Simulation summary

We ran r2SCAN+rVV10 on BaNiN (Pnma) and found that its conventional cell volume is 239.8 Å³, its number of atoms in the cell is 12 and its volume per atom is 19.98 Å³.

When MgSnY2 (P4/mmm, No. 123) is calculated with r2SCAN, the volume of the conventional unit cell (4 atoms) is 105.8 Å³.

We ran r2SCAN+D3(BJ)-ATM on BiLa3O3 (C2/m, No. 12) and found that its unit-cell volume is 625.3 Å³ and its number of atoms in the cell is 28.

We ran HSE06 on AlAs2N2Sb3 (P3m1, No. 156) and found that its cell volume (8 atoms) is 188.9 Å³ and its volume per atom is 23.62 Å³.

When CoSiO3 (cobalt metasilicate) (Pbca, No. 61) is calculated with r2SCAN+U, the unit cell volume (80 atoms) is 851.2 Å³.

When C15 ZrCr2 (Fd-3m) is calculated with PBEsol, the volume of the conventional unit cell is 350.4 Å³ and the number of formula units Z is 8.

When PtAs2 (Pa-3) is calculated with optB88-vdW, the cell volume (Z = 4) is 223.7 Å³.

When ScHf3N4 (Cmmm) is calculated with PBEsol, the cell volume V is 181.0 Å³ and the number of formula units Z is 2.